DFT results

Co(0001) on MgTiO3(0001) (ilmenite structure) was studied in r2SCAN+rVV10 with HSE06 band edges, where its electron barrier equals 2.04 eV.
Within N12, the (001) facet of Al2Fe8Si (C2/m, No. 12) (5.3 Å film) is found to have a work function of 3.80 eV.